Within r2SCAN meta-GGA, BaPbAg2Te2F2 (P4mm) is found to have a volume of the conventional unit cell of 191.4 Å³, a number of atoms in the cell of 8 and a volume per atom of 23.93 Å³.
Hf2Nb3CN4 (Immm) was studied in SevenNet-0 (machine-learned potential), where its volume of the conventional unit cell equals 230.5 Å³, its number of formula units Z equals 2 and its volume per atom equals 11.53 Å³.